First-principles data

[HSE06] AgYLi2 (F-43m, #216): unit cell volume (Z = 4) = 343.8 Å³
[SevenNet-0+D3(BJ) (machine-learned potential)] Zn8Se4Te3S (R3m, #160): volume of the conventional unit cell (hexagonal axes, 48 atoms) = 1168 Å³